First-principles data

We ran PET-OMAD-S (machine-learned potential) on MoRhCu4 [F-43m, #216] and found that its unit-cell volume (Z = 4) is 292.2 Å³.
We ran DFT-r2SCAN on Sr3GeO5 [P-43m, #215] and found that its unit cell volume (9 atoms) is 149.1 Å³.